DFT (r2SCAN) run on Cu₄YBa₂O₈ in Cmmm finished: cohesive energy = 4.98 eV per atom
r2SCAN+rVV10 run on fcc Au finished: cohesive energy = 3.81 eV per atom; vs measured: cohesive energy 90 kcal/mol, or 3.9 eV per atom (298 K, heat of sublimation at 25 C)